Simulation summary

compound  space group  theory  result
Al4Ni5Sc  P4/mmm, No. 123  DFT-r2SCAN  principal EFG component Vzz at the Sc site -3.18 ×10²¹ V/m²; asymmetry parameter of the electric field gradient at Sc 0.00; magnitude of the Sc quadrupole coupling constant 16.9 MHz; highest ν_NQR(Sc) 3.63 MHz
MgK2GeTe4  I-42m, No. 121  r2SCAN+rVV10  principal EFG component Vzz at the K site 1.73 ×10²¹ V/m²; asymmetry parameter of the electric field gradient at K 0.42; magnitude of the K quadrupole coupling constant 2.52 MHz; highest ν_NQR(K) 1.30 MHz; principal EFG component Vzz at the Mg site -0.63 ×10²¹ V/m²; asymmetry parameter of the electric field gradient at Mg 0.00
ZnCo4Sc  F-43m, No. 216  DFT-r2SCAN  principal EFG component Vzz at the Sc site 0.00 ×10²¹ V/m²; principal EFG component Vzz at the Co site -3.90 ×10²¹ V/m²; asymmetry parameter of the electric field gradient at Co 0.00; magnitude of the Co quadrupole coupling constant 39.6 MHz; highest ν_NQR(Co) 8.50 MHz; principal EFG component Vzz at the Zn site 0.00 ×10²¹ V/m²
Na2Ni(C5O5)2·6H2O  P-1, No. 2  r2SCAN+U+rVV10  principal EFG component Vzz at the Na site -0.65 ×10²¹ V/m²; asymmetry parameter of the electric field gradient at Na 0.38; magnitude of the Na quadrupole coupling constant 1.63 MHz; highest ν_NQR(Na) 0.836 MHz; principal EFG component Vzz at the Ni site -4.63 ×10²¹ V/m²; asymmetry parameter of the electric field gradient at Ni 0.83
Na3Sc2PuSe6  C2/m  DFT-r2SCAN  principal EFG component Vzz at the Sc site 0.107 ×10²¹ V/m²; asymmetry parameter of the electric field gradient at Sc 0.05; magnitude of the Sc quadrupole coupling constant 0.571 MHz; highest ν_NQR(Sc) 0.122 MHz
AgCuRh  P4/nmm, No. 129  DFT-r2SCAN  principal EFG component Vzz at the Rh site -1.83 ×10²¹ V/m²; asymmetry parameter of the electric field gradient at Rh 0.00; principal EFG component Vzz at the Cu site 0.26 ×10²¹ V/m²; asymmetry parameter of the electric field gradient at Cu 0.00; magnitude of the Cu quadrupole coupling constant 1.37 MHz; highest ν_NQR(Cu) 0.686 MHz
Ir3Mg2Si  R-3m, No. 166  DFT-r2SCAN  principal EFG component Vzz at the Mg site -1.01 ×10²¹ V/m²; asymmetry parameter of the electric field gradient at Mg 0.00; magnitude of the Mg quadrupole coupling constant 4.86 MHz; highest ν_NQR(Mg) 1.46 MHz; principal EFG component Vzz at the Si site -4.20 ×10²¹ V/m²; asymmetry parameter of the electric field gradient at Si 0.00
NpY3K4Se8  R-3m, No. 166  r2SCAN+rVV10  principal EFG component Vzz at the Y site 1.24 ×10²¹ V/m²; asymmetry parameter of the electric field gradient at Y 0.22
InLiRb2P2  Ibam, No. 72  r2SCAN+rVV10  principal EFG component Vzz at the Rb site -1.30 ×10²¹ V/m²; asymmetry parameter of the electric field gradient at Rb 0.86; magnitude of the Rb quadrupole coupling constant 4.19 MHz; highest ν_NQR(Rb) 2.33 MHz; principal EFG component Vzz at the Li site 0.093 ×10²¹ V/m²; asymmetry parameter of the electric field gradient at Li 0.80
Pb2Sr3Ra  Pmc2_1, No. 26  DFT-r2SCAN  principal EFG component Vzz at the Ra site 13.7 ×10²¹ V/m²; asymmetry parameter of the electric field gradient at Ra 0.33
CH3N5OZn  Pbcm, No. 57  r2SCAN+rVV10  principal EFG component Vzz at the Zn site 2.57 ×10²¹ V/m²; asymmetry parameter of the electric field gradient at Zn 0.02; magnitude of the Zn quadrupole coupling constant 7.60 MHz; highest ν_NQR(Zn) 2.28 MHz; principal EFG component Vzz at the C site 1.52 ×10²¹ V/m²; asymmetry parameter of the electric field gradient at C 0.27
Fe8Mn3CuO16  R3m, No. 160  r2SCAN+U  principal EFG component Vzz at the Cu site -6.52 ×10²¹ V/m²; asymmetry parameter of the electric field gradient at Cu 0.00; magnitude of the Cu quadrupole coupling constant 34.7 MHz; highest ν_NQR(Cu) 17.3 MHz
AlMgCa2  P4/mmm, No. 123  DFT-r2SCAN  principal EFG component Vzz at the Ca site -0.92 ×10²¹ V/m²; asymmetry parameter of the electric field gradient at Ca 0.65; magnitude of the Ca quadrupole coupling constant 0.904 MHz; highest ν_NQR(Ca) 0.185 MHz; principal EFG component Vzz at the Mg site -0.86 ×10²¹ V/m²; asymmetry parameter of the electric field gradient at Mg 0.00
ZrNaKS3  C2/c, No. 15  r2SCAN+rVV10  principal EFG component Vzz at the K site 0.97 ×10²¹ V/m²; asymmetry parameter of the electric field gradient at K 0.82; magnitude of the K quadrupole coupling constant 1.41 MHz; highest ν_NQR(K) 0.779 MHz; principal EFG component Vzz at the Na site -0.44 ×10²¹ V/m²; asymmetry parameter of the electric field gradient at Na 0.64
Al6IrGe2  P-62m, No. 189  DFT-r2SCAN  principal EFG component Vzz at the Ge site 3.84 ×10²¹ V/m²; asymmetry parameter of the electric field gradient at Ge 0.00; magnitude of the Ge quadrupole coupling constant 18.2 MHz; highest ν_NQR(Ge) 3.03 MHz
C19H15NOS2  P2_1, No. 4  r2SCAN+rVV10  principal EFG component Vzz at the O site -13.5 ×10²¹ V/m²; asymmetry parameter of the electric field gradient at O 0.40; magnitude of the O quadrupole coupling constant 8.38 MHz; highest ν_NQR(O) 2.44 MHz; principal EFG component Vzz at the N site -6.21 ×10²¹ V/m²; asymmetry parameter of the electric field gradient at N 0.26